Simulation summary

GGA-PBEsol predicts that Sn2AuAg (Pnnm) has a unit-cell volume (Z = 2) of 179.7 Å³.

GFN1-xTB (tight binding) gives Nb15Mo (Cmmm) a cell volume V of 601.9 Å³, a number of atoms in the cell of 32 and a volume per atom of 18.81 Å³.

optPBE-vdW predicts that RuTaN (P4/nmm) has a unit cell volume (Z = 2) of 73.65 Å³ and a volume per atom of 12.27 Å³.

rev-vdW-DF2 predicts that SnPb2Cl6 (R-3m) has a volume of the unit cell (hexagonal axes, 27 atoms) of 811.8 Å³.

r²SCAN gives Fe3NaCs2O6 (C2) a conventional cell volume (48 atoms) of 825.1 Å³.

r²SCAN gives In2SrBa2P4 (C2/m) a unit-cell volume (18 atoms) of 510.5 Å³.

PET-OMat-S (machine-learned potential) predicts that VErO4 (I41/a) has a cell volume V of 286.1 Å³ and a number of formula units Z of 4.

GGA-PBE predicts that AlB5P6 (Cm) has a unit cell volume of 314.8 Å³ and a number of atoms in the cell of 24.

r²SCAN predicts that In3Hf4C2 (P3m1) has a unit cell volume of 167.6 Å³, a number of formula units Z of 1 and a volume per atom of 18.62 Å³.

optPBE-vdW gives Zn6CuIr (Pmm2) a volume of the unit cell of 114.4 Å³ and a number of atoms in the cell of 8.

DFT-LDA predicts that PtIrTi2Ge2 (P-4m2) has a unit cell volume (Z = 1) of 100.9 Å³.

r²SCAN predicts that BiNi2S (Pmma) has a unit cell volume of 146.2 Å³ and a number of atoms in the cell of 8.